DFT results

| formula | symmetry | system | method | result |
|---|---|---|---|---|
| GaAlAs2 | Cm | neutral As-on-Ga antisite, 40-atom supercell, elemental reference states | PET-MAD-S 1.6 (machine-learned potential) | formation energy 0.57 eV |
| Tl2CdTiO4 | Pmn21 | - | r2SCAN+rVV10 | quadrupole coupling size (Ti) 12.6 MHz; highest NQR line (Ti) 2.56 MHz |